{"formula": "hexagonal TiMo2WSe8", "sg": "P-6m2", "xc": "PBE+D3(BJ)", "electronic DOS in a window of about ±0.4 eV centered on the Fermi energy [states/eV per atom]": 0.195}
{"formula": "CaF2-type CoSi2", "case": "Co_i[0] defect, 24-atom supercell", "xc": "r²SCAN", "electronic DOS in a window of about ±0.4 eV centered on the Fermi energy [states/eV per atom]": 0.319}
{"formula": "Hf3Be", "sg": "P63/mmc", "xc": "r²SCAN", "electronic DOS in a window of about ±0.4 eV centered on the Fermi energy [states/eV per atom]": 0.837}
{"formula": "L12 Pt3Pd", "xc": "r2SCAN+rVV10", "remark": "doubtful", "electronic DOS in a window of about ±0.4 eV centered on the Fermi energy [states/eV per atom]": 1.428}
{"formula": "cubic ordered Zr0.25Ti0.75N", "sg": "Pm-3m", "xc": "PBEsol", "electronic DOS in a window of about ±0.4 eV centered on the Fermi energy [states/eV per atom]": 0.425, "isotropic shear modulus μ (Hill approximation) [GPa]": 185.1, "Young's modulus (Voigt–Reuss–Hill average) [GPa]": 456.6, "maximum phonon frequency at Γ (simulation cell) [1/cm]": 646.9, "alloy formation enthalpy from the Fm-3m parent compounds TiN and ZrN [meV/atom]": 72.20, "Poisson's ratio (Voigt–Reuss–Hill average)": 0.233}
{"formula": "K3Ba", "sg": "Fm-3m", "xc": "optB88-vdW", "electronic DOS in a window of about ±0.4 eV centered on the Fermi energy [states/eV per atom]": 1.151, "mixing energy relative to K and Ba in the Im-3m structure [meV/atom]": 101.4}
{"formula": "orthorhombic MoNbN2", "sg": "Pmm2", "case": "Ta_Nb defect, 1 out of 8", "xc": "PW91", "electronic DOS in a window of about ±0.4 eV centered on the Fermi energy [states/eV per atom]": 0.395}
{"formula": "ZrNbC2", "sg": "P4/mmm", "xc": "r²SCAN", "electronic DOS in a window of about ±0.4 eV centered on the Fermi energy [states/eV per atom]": 0.282}